First-principles data

crystal & symmetry & method & remark & result \\
\hline
TiTe5 & Cmcm & rVV10 & - & cell volume (24 atoms) 790.4 Å³ \\
Sr$_{2}$ScAlO$_{6}$ & Fm$\bar{3}$m & OFR2 & - & conventional cell volume 486.9 Å³; number of formula units Z 4 \\
Nb3Cl7 & Cmce & r2SCAN+rVV10 & - & conventional cell volume 1822 Å³; number of atoms in the cell 80; volume per atom 22.78 Å³ \\
Ca$_{2}$Pt$_{7}$AlAs$_{3}$ & I$\bar{4}$m2 & r2SCAN & - & unit cell volume 465.7 Å³; number of formula units Z 2 \\
cubic Laves phase TmPt$_{2}$ & - & r2SCAN & - & cell volume V 436.6 Å³; number of atoms in the cell 24 \\
NbS$_{2}$ (niobium disulphide) & R$\bar{3}$m & GFN1-xTB (tight binding) & - & unit cell volume (hexagonal axes) 144.4 Å³; number of formula units Z 3 \\
CrIr$_{3}$ & Pm$\bar{3}$m & r2SCAN+rVV10 & - & cell volume (Z = 1) 54.66 Å³ \\
ScGaO3 & P63/mmc & PBEsol & - & conventional cell volume (10 atoms) 109.9 Å³ \\
UOS (uranium oxysulphide) & P4/nmm & MACE-MPA-0 (machine-learned potential) & - & cell volume V 96.58 Å³; number of formula units Z 2 \\
orthorhombic GeS & Pnma & LDA & doubtful: it relaxed to a cell whose proportions differ from the given one's by over 8% & conventional cell volume (Z = 4) 151.5 Å³ \\
AlB3N4 & Pmm2 & r2SCAN+D3(BJ) & - & unit-cell volume 82.63 Å³; number of formula units Z 1 \\
AgCr$_{2}$BiCl$_{8}$ & I422 & HSE06 & not the ground state & unit-cell volume 576.0 Å³; number of atoms in the cell 24; volume per atom 24.00 Å³ \\
hexagonal vanadium diboride & - & LDA & - & volume of the unit cell (Z = 1) 22.44 Å³ \\
BaLa2Ag & P4mm & HSE06 & - & volume of the unit cell (4 atoms) 152.0 Å³ \\
Zr$_{2}$ZnGa$_{3}$ & R$\bar{3}$m & r2SCAN & - & cell volume (hexagonal axes, 18 atoms) 302.7 Å³ \\
ordered Ga$_{0.4}$Al$_{0.6}$P$_{0.4}$Sb$_{0.6}$ & R3m & SOGGA & - & cell volume (hexagonal axes, 30 atoms) 751.1 Å³ \\
La$_{2}$ScAlO$_{6}$ & C2/m & LDA & - & cell volume (20 atoms) 232.4 Å³; volume per atom 11.62 Å³ \\
BiTeI (bismuth telluride iodide) & P3m1 & vdW-DF3-opt2 & - & unit-cell volume (3 atoms) 113.6 Å³; volume per atom 37.86 Å³ \\
CaSn(BO$_{3}$)$_{2}$ & R$\bar{3}$c & r2SCAN & - & unit cell volume (hexagonal axes, 60 atoms) 666.0 Å³; volume per atom 11.10 Å³ \\
TmIr$_{3}$B$_{2}$ & P6/mmm & PBE & - & unit cell volume (6 atoms) 80.52 Å³; volume per atom 13.42 Å³ \\
Pb$_{3}$ZnSeTe$_{3}$ & Pm & HSE06 & - & unit cell volume (8 atoms) 284.0 Å³; volume per atom 35.51 Å³ \\
HfZr$_{2}$S$_{6}$ & P$\bar{3}$1m & r2SCAN+D3(BJ) & - & unit-cell volume (9 atoms) 202.7 Å³ \\
Y$_{2}$Cu$_{3}$Si & R$\bar{3}$m & LDA & - & cell volume V (hexagonal axes, 18 atoms) 284.7 Å³ \\
MgZnAsF & Cmcm & r2SCAN+rVV10 & - & unit cell volume 286.6 Å³; number of atoms in the cell 16; volume per atom 17.91 Å³ \\